First-principles data

high-pressure clinoenstatite (magnesium metasilicate) (at 2 GPa) was studied in PET-MAD-S 1.6 (machine-learned potential), where its lowest q = 0 optical phonon frequency ν_opt (minus sign if imaginary) equals 170.3 cm-1. Within r²SCAN+D3(BJ), C8H8N2O2 (space group C2/c, #15) is found to have a lowest q = 0 optical phonon frequency ν_opt (minus sign if imaginary) of 66.63 cm-1.